First-principles data

Compound, Symmetry, Functional, Result
YAgSSe, P21, r²SCAN+D3(BJ)-ATM, lowest optical phonon frequency at Γ (imaginary shown as negative) 36.94 1/cm; mean high-frequency relative permittivity 7.476; orientationally averaged refractive index in the long-wavelength limit 2.734
cubic K₂TiTaO₆, Fm3̄m, SevenNet-l3i5 (machine-learned potential), lowest optical phonon frequency at Γ (imaginary shown as negative) -109.3 1/cm